Calculated properties

According to RPBE+D3, Cd4Te3S (P-43m) has a unit cell volume of 260.8 Å³ and a number of atoms in the cell of 8.

At the MACE-MPA-0 (machine-learned potential) level, cubic Pt<sub>3</sub>Rh (Pm-3m, #221) shows a unit cell volume (Z = 1) of 61.23 Å³ and a volume per atom of 15.31 Å³.